## cesium copper hafnium fluoride (Cs2Cu3HfF12) in R-3m, rhombohedral
r2SCAN results
bulk modulus: 39 GPa

## lanthanum monosilicide in Cmcm, orthorhombic
r2SCAN results
bulk modulus: 70 GPa

## Mg-Sc-Ti compound MgScTi in P3m1, trigonal
HSE06 results
bulk modulus: 63 GPa

## GdNiIn2 in Cmcm
r2SCAN results
bulk modulus: 86 GPa

## InGeRuO6 in P312
r2SCAN results
bulk modulus: 187 GPa

## iridium germanide (IrGe) in P2_13, cubic
HSE06 results
bulk modulus: 239 GPa

## tungsten rhenium carbide (WRe2C2) in P6_3/mmc, hexagonal
r2SCAN results
bulk modulus: 416 GPa

## NaTi2O4 in Pnma
r2SCAN results
bulk modulus: 158 GPa

## praseodymium zinc germanide (PrZn2Ge2) in I4/mmm, tetragonal
r2SCAN results
bulk modulus: 81 GPa

## Ba2Sr6MnTi7O24 in Cmm2
r2SCAN+U results
bulk modulus: 163 GPa

## cesium cadmium tin oxide (Cs2CdSnO4) in I-4, tetragonal
r2SCAN results
bulk modulus: 46 GPa

## Pt-Cu compound PtCu2 in P-3m1, trigonal
r2SCAN results
bulk modulus: 199 GPa

## KCoTe2 in R3m
PBEsol results
bulk modulus: 46 GPa

## CdZrTeO6 in P312
r2SCAN+rVV10 results
bulk modulus: 126 GPa

## zirconium nickel germanide (Zr2Ni6Ge) in P-3m1, trigonal
r2SCAN results
bulk modulus: 186 GPa

## cesium copper vanadium sulfide (Cs2CuVS4) in Fddd, orthorhombic
r2SCAN+rVV10 results
bulk modulus: 23 GPa

## Ni-Rh compound Ni2Rh in Cmcm, orthorhombic
r2SCAN results
bulk modulus: 228 GPa

## scandium indium nitride (Sc2InN3) in P2_1/m, monoclinic
r2SCAN results
bulk modulus: 203 GPa

## MgV4O8 in Pm
r2SCAN+U results
bulk modulus: 134 GPa

## Mn-Co compound MnCo in P-6m2, hexagonal
r2SCAN results
bulk modulus: 303 GPa

## Ba-Ca-Sn compound BaCaSn in P4/nmm, tetragonal
PET-OMat-S (machine-learned potential) results
bulk modulus: 24 GPa

## RhZnGa in Pmmm
r2SCAN results
bulk modulus: 132 GPa

## Pd-Pt-Au compound Pd3Pt5Au4 in P-1, triclinic
PBEsol results
bulk modulus: 222 GPa

## Ca-Mg-Pt compound CaMg2Pt2 in I4/mmm, tetragonal
r2SCAN results
bulk modulus: 81 GPa